According to SevenNet-l3i5 (machine-learned potential), rhombohedral Li2NbAsO6 (No. 146) has a conventional cell volume (hexagonal axes) of 323.7 Å³, a number of formula units Z of 3 and a volume per atom of 10.79 Å³.